DFT results

Cu2O4W (No. 2), substitutional Gd impurity at the Cu site (GdCu), site 2i at 0.22 0.7 0.4
functional: r²SCAN with HSE06 band edges
remark: further charges may be stable
non-4f unpaired-electron count for net charge +2: 0.00
non-4f unpaired-electron count for net charge +1: 1

Bi3CZr5 (No. 193)
functional: r²SCAN
plasma energy: 2.32 eV
square root of the mean-square Fermi velocity: 2.57 ×10⁵ m/s
product of resistivity and mean free path: 26.2 ×10⁻¹⁶ Ω m²
minimum unscreened plasma frequency: 1.69 eV
maximum Drude plasma frequency: 3.23 eV
product of bulk resistivity and mean free path (ρ_0λ) along the optimal axis: 15.2 ×10⁻¹⁶ Ω m²

Ge2N2O (No. 36)
functional: r²SCAN
G_Hill: 65.18 GPa
modulus of elasticity (Hill average): 155.9 GPa
VRH Poisson's ratio: 0.196
v_L (polycrystal): 6.163 km/s
S-wave velocity of the polycrystalline material: 3.790 km/s

CuHfNb (No. 129)
functional: r²SCAN
lowest q = 0 optical phonon frequency ν_opt (minus sign if imaginary): 62.62 1/cm

Sc3Ga2Al2N7 (R3m)
functional: HSE06
calculated bandgap: 1.81 eV

Rh3ScSi7(11-23) surface (No. 167), Sc-terminated, with Si beneath and, on the other side, Si-terminated, with Si and 2 Si beneath
functional: r²SCAN
surface energy γ̄ (mean of top and bottom surfaces): 1.44 J m-2
mean direction-averaged surface stress (tensile positive): 1.8 N/m

Pd5Ti6Zn (No. 65)
functional: r²SCAN
mean atomic volume: 15.4 Å³ per atom

Br5MoORb2 (No. 107)
functional: HSE06
calculated minimum direct band gap: 2.61 eV

LaMg14Al (Amm2)
functional: r²SCAN
E_f: 0.00 eV atom⁻¹

CoMn2 (No. 139)
functional: r²SCAN + SOC
m_orb(Co) for M ∥ c: 0.046 Bohr magnetons
Co orbital magnetic moment (spin quantization axis along b): 0.050 Bohr magnetons

MnW4 (No. 87)
functional: r²SCAN
C11: 402 GPa
C12: 164 GPa
C13: 182 GPa
C33: 395 GPa
C44: 118 GPa
C66: 106 GPa

Y3CuGeS7 (P63), F on S's site, site 6c at 0.1 0.26 0.55
functional: HSE06
charge-state transition level (+1/-1) referenced to the VBM: 2.26 eV
charge-state transition level (+1/-1) under the CBM: 0.60 eV

AgHf2Sc2 (No. 139)
functional: r²SCAN
modulus of hydrostatic compression: 81.3 GPa

Ir5Ta4Ti (No. 123)
functional: r²SCAN
absorptive part of the interband relative permittivity at 3 eV: 27
absorptive part of the interband relative permittivity at 5 eV: 15

SSb3Te2 (No. 164)
functional: r²SCAN+rVV10
calculated density: 5.96 g/cm^3
signed distance to the hull of all other phases (positive above): 10 meV/atom
E_coh per atom: 2.90 eV atom⁻¹
electronic DOS g(E_F): 0.00 per eV per atom

RbLaO2(10-14)/ZnO(11-20) heterointerface
functional: r²SCAN+rVV10 with HSE06 band edges
band offset VBM(RbLaO2) − VBM(ZnO): -0.526 eV
band offset CBM(RbLaO2) − CBM(ZnO): 1.70 eV